Simulation summary

Au4 In1 Sb1 Sn2 in Pmm2 | PET-OMat-S (machine-learned potential) | unit cell volume (Z = 1): 181.4 Å³
Mg3MoO6 in R3 | PBEsol | unit cell volume (hexagonal axes, Z = 3): 313.6 Å³
Fe2 K1 S3 in Cmcm | r2SCAN+rVV10 | unit cell volume (Z = 4): 529.2 Å³
Heusler MnIr2Al | PBEsol | unit cell volume: 214.9 Å³ | number of atoms in the cell: 16
In2 Mg1 Ni2 Sn1 in R3m | r2SCAN | unit cell volume (hexagonal axes): 345.1 Å³ | number of atoms in the cell: 18 | volume per atom: 19.17 Å³
Ga2 N2 Ta3 in P-6m2 | r2SCAN | unit cell volume (Z = 1): 94.43 Å³ | volume per atom: 13.49 Å³
Al1 Zr1 in Fm-3m | r2SCAN | unit cell volume: 172.5 Å³ | number of formula units Z: 4
Ge1 Sb3 Te7 Y1 in P3m1 | rev-vdW-DF2 | unit cell volume: 383.5 Å³ | number of formula units Z: 1 | volume per atom: 31.96 Å³
C1 N2 Ta3 in Cm | PBEsol | unit cell volume: 129.8 Å³ | number of atoms in the cell: 12
Cr2NbO6 in Pbcn | r2SCAN+U | unit cell volume (Z = 4): 368.6 Å³
Bi2 S2 Te1 in R-3m | rev-vdW-DF2 | unit cell volume (hexagonal axes): 867.0 Å³ | number of formula units Z: 6 | volume per atom: 28.90 Å³
Al7 As6 Ga2 P3 in Cm | PBEsol | unit cell volume: 792.2 Å³ | number of formula units Z: 2 | volume per atom: 22.01 Å³